{"compound": "Ba3ReO5Cl2", "space_group": "Cmcm, no. 63", "method": "DFT (r2SCAN)", "Curie–Weiss θ [K]": -8.7}
{"compound": "HfV2O6", "space_group": "Cm", "method": "r2SCAN+U", "Curie–Weiss θ [K]": -5.6}
{"compound": "α-K3NiO2", "method": "DFT (r2SCAN)", "Curie–Weiss θ [K]": 2.8}
{"compound": "cobalt manganese oxide (CoMn2O4)", "space_group": "I41/amd, no. 141", "method": "DFT (r2SCAN)", "Curie–Weiss θ [K]": -501}
{"compound": "K7Fe5S10", "space_group": "C2/c", "method": "DFT (r2SCAN)", "Curie–Weiss θ [K]": -645}
{"compound": "lead copper bromide (Pb5CuBr12)", "space_group": "C2/m, no. 12", "method": "r2SCAN+U+rVV10", "Curie–Weiss θ [K]": -0.068}
{"compound": "manganese vanadium tungsten oxide (MnVWO6)", "space_group": "P-1, no. 2", "method": "r2SCAN+U", "Curie–Weiss θ [K]": 3.7}
{"compound": "lithium nickel tantalum oxide (Li4NiTaO6)", "space_group": "C2, no. 5", "method": "r2SCAN+U", "Curie–Weiss θ [K]": 0.67}